## ZnSrSi₂N₄ [I4̄, #82], lattice parameters set to CaZnSi₂N₄ values
r²SCAN results
nearest-neighbor distance averaged over all atoms: 1.861 Å
mean Sr-site bond distance (CN = 4): 2.380 Å

## Nb₂CuLaO₇Br [P4/mmm, #123]
r²SCAN+U results
occupation n_5d per La atom: 1.1
DOS-weighted average of E − E_VBM over occupied La 5d states: -3.67 eV
occupation n_4f per La atom: 0.2
DOS-weighted average of E − E_VBM over occupied La 4f states: -2.58 eV
occupation n_3d per Cu atom: 9.2
DOS-weighted average of E − E_VBM over occupied Cu 3d states: -4.01 eV

## Cr(110)/CaTiO₃(001) interface
r²SCAN+rVV10 with HSE06 band edges results
electron Schottky barrier: 0.00 eV

## SnScAl₂ [P4/mmm, #123]
SOGGA results
lowest Γ-point phonon frequency excluding acoustic modes (imaginary reported as negative): 140.2 1/cm

## Cu₂Y₂Se [R3̄m, #166]
Boltzmann equation in the hybrid HSE06 results
remark: without scattering by electrons; metallic, and in good metals electrons carry most of the heat; the lattice part leaves out scattering by electrons, so may be too high
ratio of largest to smallest principal lattice thermal conductivity at 300 K from the phonon Boltzmann equation at the HSE06 level: 1.70
min. principal κ_L (300 K, BTE, HSE06): 1.86 W/m-K
average lattice thermal conductivity at 300 K (HSE06): 2.73 W/m-K

## Bi1.917Ru0.083Te3 [R-3m], random alloy
r²SCAN+rVV10 results
average Bi–Te bond length: 3.16 Å
average Ru–Te bond length: 2.74 Å

## ordered Rb₀.₅K₁.₅MnF₆ [P4̄m2, #115]
r²SCAN+U results
electron mass m* in the basal (ab) plane: 4.0 m_e

## amorphous Ag25Si6Se69
r²SCAN+rVV10 results
remark: a learned potential made the glass
dens.: 5.551 g/cm3
E-modulus: 26.805 GPa
average coordination number Z: 3.533
mean bond length: 2.582 Å
ΔE_f: -0.053 eV atom⁻¹